- In<sub>2</sub>Ge<sub>2</sub>O<sub>7</sub>(010) with an Y<sub>2</sub>Si<sub>2</sub>O<sub>7</sub>(010) overlayer, fit 2: r2SCAN+rVV10 work of interfacial separation 3.04 J/m^2, smallest cross-interface atomic separation 2.14 angstrom, dipole-induced potential shift at the interface -1.66 eV
- Mn2P in P4/nmm, on the lattice of Mn2As: SevenNet-l3i5 (machine-learned potential) lowest ω<sub>opt</sub>(Γ) (< 0 if imaginary) 49.82 1/cm